DFT results

Task: estimate the HSE06 result for a random alloy of B0.933Ga0.067P (P63mc).
Answer: Ec(M) − E_VBM 1.85 eV

Q: What does HSE06 give for a random alloy of Cu2Cd0.667Zn0.333GeSe4 (I-42m)?
A: The gap from the valence-band maximum to the conduction-band edge at zone-boundary k = (0.5, 0.5, 0) is 1.22 eV.

Q: What does HSE06 give for a random substitutional alloy of Cd0.25Mg0.75GeAs2 (I-42d)?
A: The gap from the valence-band maximum to the conduction-band edge at zone-boundary k = (0.5, 0.5, 0) is 1.67 eV.

Task: estimate the HSE06 result for a random substitutional alloy of MoSe1.5S0.5 (P63/mmc).
Answer: band gap from the valence band maximum to the conduction band edge at K 1.53 eV